First-principles data

Compound; Symmetry; Functional; Remark; Net moment per formula unit [μB]
RuFe2; Fmmm; PW91; another spin order may be lower; 5.57
Fe2MnPd; Fm-3m; PBEsol+SOC; -; 9.37
BiMnO3; Pm-3m; DFT (LDA); another spin order may be lower; 3.65
GaSc2B2; Pmma; DFT (r2SCAN); -; 0.00
tetramanganese nitride; Pm-3m; r²SCAN+SOC; -; 10.93
Ni4CaSrO8; Pmmn; PBE+U; another spin order may be lower; 4.00
NiVO4; C2/c; DFT-PBEsol; other calculations of this phase find no net moment; 1.00
BaIr2BP; I4mm; DFT (r2SCAN); -; 0.00